Calculated properties

[r²SCAN] Au₃Cr (space group P6₃/mmc), spins parallel: density of states within about 0.4 eV of the Fermi level = 0.435 states/eV per atom, spin polarisation near the Fermi level = 22.05 %, largest spin moment on one atom = 3.606 μB
[TASK] Ge2BiGaTe5 (space group R3m): density of states within about 0.4 eV of the Fermi level = 0.259 states/eV per atom
[r²SCAN] Ni₅Pt₅Co₂ (space group C2/m), neutral Nᵢ defect, 36-atom cell: density of states within about 0.4 eV of the Fermi level = 0.955 states/eV per atom, spin polarisation near the Fermi level = -56.39 %, largest spin moment on one atom = 2.171 μB
[rVV10] Al₂PtRh (space group Cmmm): density of states within about 0.4 eV of the Fermi level = 0.332 states/eV per atom
[PBEsol+SOC] CoIrNi2Cu8 (space group I4/mmm): density of states within about 0.4 eV of the Fermi level = 0.829 states/eV per atom, largest spin moment on one atom = 1.591 μB, largest orbital moment on one atom, in size = 0.125 μB
[r²SCAN] ZnAg₂AsS₄ (space group I-4): density of states within about 0.4 eV of the Fermi level = 0.302 states/eV per atom
[vdW-DF3-opt2] alpha-elemental bismuth, Y_Bi defect, 1 in 32 (remark: doubtful): density of states within about 0.4 eV of the Fermi level = 0.251 states/eV per atom
[GGA-PBEsol] Pt₃Hf₅ (space group P6₃/mcm), neutral Hf_Pt defect, 32-atom cell: density of states within about 0.4 eV of the Fermi level = 0.890 states/eV per atom
[GGA-PBEsol] Rh₉Ta₂Zr (space group P-3m1), +1% uniaxial strain along [11-20]: density of states within about 0.4 eV of the Fermi level = 0.691 states/eV per atom, energy relative to the unstrained cell = 1.849 meV/atom, uniaxial stress, positive in tension = 3.990 GPa
[vdW-DF2] Sr3Cu2O5 (space group Immm): density of states within about 0.4 eV of the Fermi level = 0.225 states/eV per atom
[WC] InPdTi₂ (space group P4/mmm): density of states within about 0.4 eV of the Fermi level = 1.182 states/eV per atom
[BLYP] IrCoTi₈ (space group P4/m), 1 + 1 superlattice: density of states within about 0.4 eV of the Fermi level = 1.289 states/eV per atom
[OFR2] MoZrHfSi₂ (space group Cmmm): density of states within about 0.4 eV of the Fermi level = 0.374 states/eV per atom, energy of mixing from Hf2MoSi2 and Zr2MoSi2 in the P4/mbm structure = 0.655 meV/atom
[HSE] Ta3Nb3Te2 (space group R-3), 2 + 2 superlattice: density of states within about 0.4 eV of the Fermi level = 0.420 states/eV per atom
[HSE] Au₂TiSc (space group Pmm2), 1 + 1 superlattice: density of states within about 0.4 eV of the Fermi level = 0.450 states/eV per atom, spin polarisation near the Fermi level = -12.18 %, shear modulus (Hill average) = 25.80 GPa, Young's modulus (Hill average) = 72.19 GPa, highest zone-centre vibration of the computed cell = 218.3 cm⁻¹, largest spin moment on one atom = 0.907 μB
[mBEEF] CoNb (space group Pmma): density of states within about 0.4 eV of the Fermi level = 0.962 states/eV per atom